First-principles data

Q: What does DFT (r2SCAN) give for rhombohedral Ga4In3P6As [R3m] (-1.5% biaxial strain in the (0001) plane)?
A: The minimum optical phonon frequency ω_min at the Γ point (imaginary modes negative) is 35.32 1/cm.

Task: estimate the DFT (r2SCAN) result for BeAl2Te3Se [P1] (-1.5% uniaxial strain along [100]).
Answer: minimum optical phonon frequency ω_min at the Γ point (imaginary modes negative) 78.06 1/cm, mean clamped-ion dielectric constant 6.796 and n_∞ (orientational average) 2.607

Q: What does GFN1-xTB (tight binding) give for SnSi7 [Cm] (-0.8% biaxial strain in the (001) plane)?
A: The minimum optical phonon frequency ω_min at the Γ point (imaginary modes negative) is 54.42 1/cm.

Task: estimate the DFT (r2SCAN) result for orthorhombic AlZnTa2 [Amm2] (+2% biaxial strain in the (001) plane).
Answer: minimum optical phonon frequency ω_min at the Γ point (imaginary modes negative) 73.82 1/cm